Computed values

Task: estimate the HSE result for Ca4BiAsI2 (space group P2/m).
Answer: calculated band gap 1.49 eV

Task: estimate the r²SCAN result for Cs5AuCl4 (space group I4/mmm).
Answer: calculated band gap 2.96 eV

Task: estimate the r²SCAN result for Ti3Ni3InGa2 (space group Amm2).
Answer: calculated band gap 0.00 eV

Task: estimate the HSE result for C20H20AgF6N4Sb (space group I-4).
Answer: calculated band gap 4.07 eV

Q: What does GGA-PBEsol give for TiNi2Cu (space group P4/mmm)?
A: The calculated band gap is 0.00 eV.

Q: What does r2SCAN+U give for MnP2O8 (space group C2/c)?
A: The calculated band gap is 2.09 eV.

Q: What does TASK give for Ca2BeN2 (space group I4/mmm) (on the lattice of Sr2BeN2)?
A: The calculated band gap is 2.22 eV.

Task: estimate the r²SCAN result for Hf4Mo2Ga3C3 (space group C2/c).
Answer: calculated band gap 0.00 eV

Q: What does HSE give for NiPd2Te6 (space group P-31m)?
A: The calculated band gap is 0.00 eV.

Q: What does r²SCAN give for CsGaCr2O8 (space group P-3m1)?
A: The calculated band gap is 2.80 eV.

Q: What does HSE give for Eu2YTaO6 (space group P2_1/c)?
A: The calculated band gap is 2.09 eV.

Q: What does HSE give for TiMoSi2 (space group Pmm2)?
A: The calculated band gap is 0.00 eV.